Simulation summary

r2SCAN+U predicts that Li2NiFe2O5 (space group C2/m) has a unit cell volume of 364.0 Å³ and a number of atoms in the cell of 40.
DFT-r2SCAN gives CaCe3Co4Si4 (space group P4mm) a unit cell volume (12 atoms) of 221.9 Å³ and a volume per atom of 18.49 Å³.